First-principles data

| formula | symmetry | functional | result |
|---|---|---|---|
| Rb4BaU3O12 | Im-3m | r²SCAN shifted to the HSE06 gap+SOC | long-wavelength refractive index 1.95; high-frequency dielectric constant ε_∞ 3.80; index of refraction n for 589 nm light 2.00; Abbe's number 22; photon energy at which the direct absorption coefficient reaches 1 μm⁻¹ 3.55 eV; calculated absorption onset energy minus bandgap 0.27 eV |
| C14H22N2Sn | Cmcm | r²SCAN+rVV10 shifted to the HSE06 gap | long-wavelength refractive index 1.83; high-frequency dielectric constant ε_∞ 3.35; index of refraction n for 589 nm light 1.93; birefringence in the long-wavelength limit 0.308; refractive-index anisotropy at 589 nm 0.439; photon energy at which the direct absorption coefficient reaches 1 μm⁻¹ 3.05 eV |
| Ra4Mn3AmO12 | R-3m | r²SCAN+U shifted to the HSE06 gap | long-wavelength refractive index 2.24; high-frequency dielectric constant ε_∞ 5.01; index of refraction n for 589 nm light 2.34; birefringence in the long-wavelength limit 0.135; refractive-index anisotropy at 589 nm 0.191; Abbe's number 14 |
| α-potassium tetrabromozincate | - | r²SCAN+rVV10 shifted to the HSE06 gap | long-wavelength refractive index 1.72; high-frequency dielectric constant ε_∞ 2.96; index of refraction n for 589 nm light 1.75; birefringence in the long-wavelength limit 0.013; refractive-index anisotropy at 589 nm 0.013; Abbe's number 35 |
| Cu2CrS4 | P-42m | r²SCAN+rVV10 shifted to the HSE06 gap | long-wavelength refractive index 2.95; high-frequency dielectric constant ε_∞ 8.68; index of refraction n for 589 nm light 3.87; birefringence in the long-wavelength limit 0.326; refractive-index anisotropy at 589 nm 1.137; photon energy at which the direct absorption coefficient reaches 1 μm⁻¹ 1.71 eV |
| InGeO3 | P-31m | r²SCAN shifted to the HSE06 gap | long-wavelength refractive index 1.90; high-frequency dielectric constant ε_∞ 3.62; index of refraction n for 589 nm light 1.96; birefringence in the long-wavelength limit 0.056; refractive-index anisotropy at 589 nm 0.105; Abbe's number 19 |
| LiFe(SeO3)2 | I-42d | r²SCAN+U shifted to the HSE06 gap | long-wavelength refractive index 1.86; high-frequency dielectric constant ε_∞ 3.46; index of refraction n for 589 nm light 1.92; birefringence in the long-wavelength limit 0.060; refractive-index anisotropy at 589 nm 0.064; Abbe's number 21 |
| Li2Ba3Si2 | Pbcm | r²SCAN shifted to the HSE06 gap | long-wavelength refractive index 3.87; high-frequency dielectric constant ε_∞ 14.9; index of refraction n for 589 nm light 3.88; birefringence in the long-wavelength limit 0.170; refractive-index anisotropy at 589 nm 0.377; photon energy at which the direct absorption coefficient reaches 1 μm⁻¹ 1.00 eV |
| SrYb(CN2)Cl2 | Cm | r²SCAN shifted to the HSE06 gap | long-wavelength refractive index 1.84; high-frequency dielectric constant ε_∞ 3.40; index of refraction n for 589 nm light 1.90; birefringence in the long-wavelength limit 0.226; refractive-index anisotropy at 589 nm 0.245; Abbe's number 16 |
| CdSiN2 | Pna21 | r²SCAN shifted to the HSE06 gap | long-wavelength refractive index 2.21; high-frequency dielectric constant ε_∞ 4.88; index of refraction n for 589 nm light 2.27; birefringence in the long-wavelength limit 0.066; refractive-index anisotropy at 589 nm 0.078; Abbe's number 26 |
| C7H7N2O8Pr | P-1 | r²SCAN+rVV10 shifted to the HSE06 gap | long-wavelength refractive index 1.71; high-frequency dielectric constant ε_∞ 2.91; index of refraction n for 589 nm light 1.74; birefringence in the long-wavelength limit 0.272; refractive-index anisotropy at 589 nm 0.297; Abbe's number 33 |
| Tl3YSb2S6 | C2/m | r²SCAN+rVV10 shifted to the HSE06 gap | long-wavelength refractive index 3.40; high-frequency dielectric constant ε_∞ 11.5; index of refraction n for 589 nm light 4.31; birefringence in the long-wavelength limit 0.041; refractive-index anisotropy at 589 nm 0.148; photon energy at which the direct absorption coefficient reaches 1 μm⁻¹ 1.60 eV |
| RbMnAuTe2 | Cmme | r²SCAN+rVV10 shifted to the HSE06 gap | long-wavelength refractive index 2.53; high-frequency dielectric constant ε_∞ 6.42; index of refraction n for 589 nm light 2.80; birefringence in the long-wavelength limit 0.079; refractive-index anisotropy at 589 nm 0.130; photon energy at which the direct absorption coefficient reaches 1 μm⁻¹ 2.59 eV |
| Rb3Nd2SmO6 | C2/m | r²SCAN shifted to the HSE06 gap | long-wavelength refractive index 1.85; high-frequency dielectric constant ε_∞ 3.44; index of refraction n for 589 nm light 1.89; birefringence in the long-wavelength limit 0.079; refractive-index anisotropy at 589 nm 0.086; Abbe's number 36 |
| Pr2H2I3Br | P3m1 | r²SCAN+rVV10 shifted to the HSE06 gap | long-wavelength refractive index 2.24; high-frequency dielectric constant ε_∞ 5.02; index of refraction n for 589 nm light 2.34; birefringence in the long-wavelength limit 0.042; refractive-index anisotropy at 589 nm 0.056; Abbe's number 17 |
| Cs4USe4 | I-42m | r²SCAN+rVV10 shifted to the HSE06 gap | long-wavelength refractive index 1.88; high-frequency dielectric constant ε_∞ 3.52; index of refraction n for 589 nm light 1.93; birefringence in the long-wavelength limit 0.016; refractive-index anisotropy at 589 nm 0.018; Abbe's number 21 |
| Cs3ThU2O9 | P3m1 | r²SCAN+U shifted to the HSE06 gap | long-wavelength refractive index 2.05; high-frequency dielectric constant ε_∞ 4.21; index of refraction n for 589 nm light 2.11; birefringence in the long-wavelength limit 0.002; refractive-index anisotropy at 589 nm 0.002; Abbe's number 27 |
| LaGaIrO6 | P-31c | r²SCAN shifted to the HSE06 gap | long-wavelength refractive index 2.45; high-frequency dielectric constant ε_∞ 5.99; index of refraction n for 589 nm light 3.24; birefringence in the long-wavelength limit 0.174; refractive-index anisotropy at 589 nm 0.862; photon energy at which the direct absorption coefficient reaches 1 μm⁻¹ 2.05 eV |
| C4H10ClNO3 | P21 | r²SCAN+rVV10 shifted to the HSE06 gap | long-wavelength refractive index 1.53; high-frequency dielectric constant ε_∞ 2.34; index of refraction n for 589 nm light 1.54; birefringence in the long-wavelength limit 0.054; refractive-index anisotropy at 589 nm 0.057; Abbe's number 64 |
| Cs2AuH5 | I4mm | r²SCAN shifted to the HSE06 gap | long-wavelength refractive index 1.79; high-frequency dielectric constant ε_∞ 3.19; index of refraction n for 589 nm light 1.89; birefringence in the long-wavelength limit 0.100; refractive-index anisotropy at 589 nm 0.224; photon energy at which the direct absorption coefficient reaches 1 μm⁻¹ 2.32 eV |
| SmSBr | Pmmn | r²SCAN+rVV10 shifted to the HSE06 gap | long-wavelength refractive index 2.14; high-frequency dielectric constant ε_∞ 4.57; index of refraction n for 589 nm light 2.23; birefringence in the long-wavelength limit 0.127; refractive-index anisotropy at 589 nm 0.167; Abbe's number 17 |
| TlVCl3 | P63/mmc | r²SCAN+U+rVV10 shifted to the HSE06 gap | long-wavelength refractive index 1.99; high-frequency dielectric constant ε_∞ 3.96; index of refraction n for 589 nm light 2.04; birefringence in the long-wavelength limit 0.023; refractive-index anisotropy at 589 nm 0.027; Abbe's number 26 |
| K3ZnH5 | I4/mcm | r²SCAN shifted to the HSE06 gap | long-wavelength refractive index 1.67; high-frequency dielectric constant ε_∞ 2.79; index of refraction n for 589 nm light 1.71; birefringence in the long-wavelength limit 0.015; refractive-index anisotropy at 589 nm 0.017; Abbe's number 24 |
| Mg6FeVO8 | Cmmm | r²SCAN+U shifted to the HSE06 gap | long-wavelength refractive index 1.83; high-frequency dielectric constant ε_∞ 3.35; index of refraction n for 589 nm light 1.86; birefringence in the long-wavelength limit 0.018; refractive-index anisotropy at 589 nm 0.020; photon energy at which the direct absorption coefficient reaches 1 μm⁻¹ 2.91 eV |